First-principles data

| crystal | symmetry | theory | remark | result |
|---|---|---|---|---|
| cubic spinel CuRh2O4 | - | PW91+U | - | magnetic moment 0.80 μB/formula unit |
| La1 Pd5 | P6/mmm | r²SCAN | - | total spin moment per formula unit 0.00 μB |
| Eu2GeN2O2 | P-3m1 | HSE06 | another spin order may be lower | net magnetic moment 12.00 μB/formula unit |
| F12 La1 Sb3 | Cm | r2SCAN+D3 | - | net magnetic moment 0.00 μB per formula unit |
| Ca3ZrO5 | C2/m | r²SCAN | - | net moment 0.00 μB/formula unit |
| O6 Pd1 Pt2 Rh1 | Cmmm | r²SCAN | - | net moment m per formula unit 0.00 μ_B |
| HoV2Ru4Ge2 | P4/mmm | PBE | 4f moments left out | magnetic moment 0.00 μB/formula unit |
| B2 Fe1 O6 Ti1 | C2/c | r2SCAN+U | - | magnetic moment 0.00 μB per formula unit |
| Ti2IBr2Cl | Pmn21 | r2SCAN+U+rVV10 | - | magnetic moment per formula unit 0.00 μB |
| Cu1 Li2 O4 Pt1 | P2/m | r2SCAN+U | - | total magnetic moment 0.00 μB/formula unit |
| Cu2 F6 Mn2 O1 | Fd-3m | r²SCAN | another spin order may be lower | magnetic moment 10.96 μB/formula unit |
| Cl1 I2 Sb1 | P-1 | r2SCANh | - | net magnetisation 0.00 μB per formula unit |
| Au1 Ga15 Se40 | P1 | r2SCAN+rVV10 | - | magnetic moment 0.00 μB/formula unit |
| Ag2 Hf1 | I4/mmm | PBEsol | - | magnetic moment 0.00 μB per formula unit |
| NbV2Pb6 | C222 | LDA | another spin order may be lower | net moment per formula unit 4.00 μB |
| Co2 Fe1 N1 Pt1 | P4/mmm | LDA | - | net magnetisation 5.54 μB per formula unit |
| Sc6Se2S | P21/c | r²SCAN | - | net magnetic moment 0.00 μB/formula unit |
| Bi12 O20 Sn1 | I23 | r²SCAN | - | net moment m per formula unit 0.00 μ_B |
| CoCr3(PO4)6 | P1 | r2SCAN+U | - | total magnetic moment 7.00 μB/formula unit |
| Ag2 Ba2 Bi1 Sb1 | P-6m2 | PBE | - | total magnetic moment per formula unit 0.00 μB |
| Ag4 O4 S1 | F-43m | r2SCAN+D4 | - | net magnetic moment 0.00 μB per formula unit |
| Bi1 Eu1 O6 Ra2 | R-3 | r²SCAN | - | net magnetic moment 0.00 μB/formula unit |
| Ba1 F6 Te1 | P212121 | r²SCAN | - | magnetic moment per formula unit 0.00 μB |
| B2 Os1 Ta2 | Pmmn | PBEsol | - | total magnetic moment per formula unit 0.00 μB |
| CsSi17P3 | Pmmn | r2SCAN+rVV10 | - | total magnetic moment 0.00 μB per formula unit |
| Cu1 K2 O8 V2 | P21 | r2SCAN+U | the magnetic order is undecided | magnetic moment 1.00 μB per formula unit |
| Br3 Eu1 K1 | R-3 | r2SCAN+rVV10 | - | net magnetisation 7.0 μB per formula unit |
| tetragonal YOF | P4/nmm | HSE06 | - | total spin moment per formula unit 0.00 μB |
| Ge1 Pb2 S4 | C2/c | r2SCAN+rVV10 | - | magnetic moment 0.00 μB per formula unit |
| Ba16V7MoF48 | P-1 | r2SCAN+U | the magnetic order is undecided | total magnetic moment 1.00 μB per formula unit |
| Cu3 Ge1 O4 | Cmcm | r2SCAN+rVV10 | - | net magnetic moment 0.00 μB per formula unit |
| Cr1 Fe1 Sb4 | P2/m | r²SCAN | other calculations of this phase find no net moment | magnetic moment 4.00 μB/formula unit |